Simulation summary

Compound & Space group & Functional & Relative area of the {001} form in the equilibrium morphology [%] \\
\hline
BaPtSn3 & I4mm & r2SCAN+rVV10 & 0.6 \\